Ge4 La1 Na2 (Immm, no. 71) was studied in DFT (r2SCAN), where its shear modulus of elasticity equals 24 GPa and its elastic modulus (E) equals 60 GPa.